Simulation summary

Gd2C (digadolinium carbide) (R-3m); HSE06 hybrid DFT; conventional cell volume (hexagonal axes, Z = 3): 215.6 Å³
(NO2)B2F7 (C2/c); r²SCAN+rVV10; conventional cell volume: 603.4 Å³; number of formula units Z: 4
LaAuAl3 (I4mm); r²SCAN+rVV10; cell volume V (10 atoms): 206.5 Å³; volume per atom: 20.65 Å³
LiBi2VO6 (R3); r2SCAN meta-GGA; unit cell volume (hexagonal axes, 30 atoms): 373.2 Å³; volume per atom: 12.44 Å³
β-Sn-type indium antimonide; GGA-PBEsol; cell volume: 107.1 Å³; number of atoms in the cell: 4; volume per atom: 26.77 Å³
VMoNi8 (Pmmm); GGA-PBEsol; unit cell volume (Z = 1): 110.4 Å³
Ca5Tl4Sn (P4/mmm); r2SCAN meta-GGA; cell volume (10 atoms): 286.4 Å³; volume per atom: 28.64 Å³
Y5Ag (P4/mmm); vdW-DF3-opt1; unit cell volume (Z = 1): 170.2 Å³; volume per atom: 28.36 Å³
Y3BiO4Se2 (Amm2); r²SCAN+rVV10; unit cell volume: 351.5 Å³; number of atoms in the cell: 20
Tb2In3Pb3 (Pmmm); r²SCAN+rVV10; conventional cell volume (Z = 1): 208.6 Å³
Mg3Y3IrZn2 (P-62m); r2SCAN meta-GGA; unit-cell volume (9 atoms): 199.6 Å³; volume per atom: 22.18 Å³
Hg2P3 (C2/m); GGA-PBE; cell volume V (Z = 4): 472.4 Å³